DFT results

InAgBaP₂ in I-4m2, No. 119 by HSEsol → volume of the unit cell 231.5 Å³, number of formula units Z 2, volume per atom 23.15 Å³
Hf₃SnGe₄ in P3m1, No. 156 by PET-MAD-S 1.6 (machine-learned potential) → unit cell volume 424.2 Å³, number of formula units Z 2
Ir₃Mn in Cmcm, No. 63 by SCAN → unit cell volume 212.2 Å³, number of atoms in the cell 16
Rb2MgTe2 in Ibam by r2SCAN+rVV10 → conventional cell volume 803.2 Å³, number of formula units Z 4